[r2SCAN] tantalum niobium gallium carbide TaNbGaC (Pm, no. 6), 1/1 superlattice: mean distance from Ta to its 3 nearest neighbours = 2.171 Å, mean distance from Nb to its 3 nearest neighbours = 2.193 Å